gadolinium gallium oxide Gd$_3$Ga$_5$O$_{12}$ (#230) by RPBE → elastic constant C33 226 GPa, elastic constant C44 77.2 GPa, elastic constant C66 77.2 GPa; vs expt.: C44 = 90.42 GPa (garnet, single crystal)
Mo-Cr-Mn compound Mo$_2$CrMn$_3$ (#166) by r2SCAN meta-GGA → elastic constant C33 453.5 GPa, elastic constant C44 95.55 GPa, Poisson's ratio (Hill average) 0.354, longitudinal speed of sound in a polycrystal 6.782 km/s, transverse speed of sound in a polycrystal 3.226 km/s, elastic Debye temperature 467.8 K
La-Bi compound LaBi (#123), same cell size and shape as LaSb by r2SCAN meta-GGA → elastic constant C33 112.7 GPa, elastic constant C44 0.55 GPa, Poisson's ratio (Hill average) 0.409
nickel telluride NiTe (#87) by r2SCAN meta-GGA → elastic constant C33 177.0 GPa, elastic constant C44 41.53 GPa, Poisson's ratio (Hill average) 0.352, longitudinal speed of sound in a polycrystal 3.901 km/s, transverse speed of sound in a polycrystal 1.865 km/s, elastic Debye temperature 230.0 K
Ti$_2$Pt$_2$NiCuZn$_2$ (#115) by DFT (PBEsol) → elastic constant C33 188.2 GPa, elastic constant C44 90.54 GPa, Poisson's ratio (Hill average) 0.421, longitudinal speed of sound in a polycrystal 4.496 km/s, transverse speed of sound in a polycrystal 1.664 km/s, elastic Debye temperature 235.0 K
In3GaSb4 (R3m) by DFT (PBEsol) → elastic constant C33 84.55 GPa, elastic constant C44 19.78 GPa, Poisson's ratio (Hill average) 0.287, Vickers hardness (empirical estimate) 3.320 GPa, longitudinal speed of sound in a polycrystal 3.612 km/s, transverse speed of sound in a polycrystal 1.973 km/s
Zr2PdAl3 (R-3m) by DFT (PBEsol) → elastic constant C33 245.1 GPa, elastic constant C44 68.68 GPa, Drude plasma energy (mean over directions) 3.099 eV, Drude plasma energy (in the basal plane) 2.813 eV, Drude plasma energy (along c) 3.604 eV, resistivity times mean free path, ρλ (mean over directions) 16.36 10⁻¹⁶ Ω m²